DFT results

According to r2SCAN with HSE06 band edges, an Er-for-Pt substitution (Er_{Pt}) in PtS (No. 84) (crystallographic site 2e, x/a = 0, y/b = 0, z/c = 0.25) (remark: 4f levels left out) has a transition level above valence band (+1/0) of 1.21 eV and a transition level below conduction band (+1/0) of 0.04 eV.
According to HSE06, H at an interstitial site (H_{i}) in TlCd(NO2)3 (No. 146) has a transition level above valence band (+1/0) of 2.04 eV, a transition level below conduction band (+1/0) of 1.82 eV, a transition level above valence band (0/-1) of 2.53 eV and a transition level below conduction band (0/-1) of 1.32 eV.
According to r2SCAN with HSE06 band edges, a Sr-for-Ag substitution (Sr_{Ag}) in wurtz-stannite AgCd2GaS4 (remark: further charges may be stable) has a transition level above valence band (+1/0) of 2.19 eV and a transition level below conduction band (+1/0) of 0.03 eV.
At the r2SCAN with HSE06 band edges level, an As-site vacancy (V_{As}) in FeAs2 (No. 58) (remark: further charges may be stable) shows a transition level above valence band (+2/+1) of 0.51 eV, a transition level below conduction band (+2/+1) of 0.80 eV, a transition level above valence band (+1/-1) of 0.91 eV and a transition level below conduction band (+1/-1) of 0.40 eV.
At the r2SCAN with HSE06 band edges level, an O-for-N substitution (O_{N}) in MgSnN2 (No. 33) (4a (0.08, 0.62, 0.38)) shows a transition level above valence band (+1/0) of 2.24 eV and a transition level below conduction band (+1/0) of 0.03 eV.
At the DD-RSH-CAM level, a La-on-Zn antisite defect (La_{Zn}) in La2Zn2O5 (No. 62) (4c (0.04, 0.25, 0.95)) shows a transition level above valence band (+1/0) of 4.00 eV, a transition level below conduction band (+1/0) of 0.72 eV, a transition level above valence band (0/-1) of 4.59 eV and a transition level below conduction band (0/-1) of 0.12 eV.
At the r2SCAN with HSE06 band edges level, a native Ti interstitial (Ti_{i}) in Zr5Ti7O24 (No. 7) shows a transition level above valence band (+4/+3) of 3.53 eV, a transition level below conduction band (+4/+3) of 1.31 eV, a transition level above valence band (+3/+2) of 3.60 eV, a transition level below conduction band (+3/+2) of 1.24 eV, a transition level above valence band (+2/+1) of 3.98 eV and a transition level below conduction band (+2/+1) of 0.85 eV.
According to PBE0, a Nb–Ge defect pair (Nb_{Zr}–Ge_{Zr}) in baddeleyite (ZrO2) has a transition level above valence band (+2/+1) of 0.73 eV, a transition level above valence band (+1/-1) of 3.96 eV, a transition level above valence band (-1/-2) of 4.55 eV and a transition level above valence band (-2/-3) of 5.13 eV.
At the r2SCAN with HSE06 band edges level, N on O's site in fergusonite YNbO4 (C2/c) (site 8f at 0.25 0.47 0.2) shows a transition level above valence band (+3/+2) of 1.08 eV and a transition level below conduction band (+3/+2) of 4.16 eV.
According to r2SCAN with HSE06 band edges, a Cl-for-O substitution (Cl_{O}) in Ba3Hf2O7 (No. 139) (crystallographic site 4e, x/a = 0, y/b = 0, z/c = 0.31) has a transition level above valence band (+1/0) of 5.18 eV and a transition level below conduction band (+1/0) of 0.01 eV.
According to r2SCAN with HSE06 band edges, a native O interstitial (O_{i}) in clinopyroxene MgGeO3 (remark: further charges may be stable) has a transition level above valence band (+1/0) of 0.83 eV, a transition level below conduction band (+1/0) of 3.76 eV, a transition level above valence band (0/-2) of 2.77 eV and a transition level below conduction band (0/-2) of 1.82 eV.
At the r2SCAN with HSE06 band edges level, a F-for-S substitution (F_{S}) in ZnAlAsS (No. 160) shows a transition level above valence band (+1/-1) of 1.64 eV and a transition level below conduction band (+1/-1) of 0.63 eV.
According to r2SCAN with HSE06 band edges, a P-for-S substitution (P_{S}) in beta-LaS2 (4c (0.39, 0.25, 0.14)) (remark: further charges may be stable) has a transition level above valence band (+1/-1) of 0.29 eV and a transition level below conduction band (+1/-1) of 1.02 eV.
According to r2SCAN+rVV10 with HSE06 band edges, a Br-on-S antisite defect (Br_{S}) in LaSbS2Br2 (No. 14) (crystallographic site 4e, x/a = 0.16, y/b = 0.07, z/c = 0.81) (remark: further charges may be stable) has a transition level above valence band (+1/0) of 2.05 eV and a transition level below conduction band (+1/0) of 0.94 eV.
According to PBE0, a Ti–Ca defect pair (Ti_{Ga}–Ca_{Ga}) in β-Ga2O3 has a transition level above valence band (+1/0) of 0.87 eV.
At the HSE06 level, a K-for-Ba substitution (K_{Ba}) in BaYCuTe3 (No. 63) shows a transition level above valence band (0/-1) of 0.02 eV and a transition level below conduction band (0/-1) of 1.14 eV.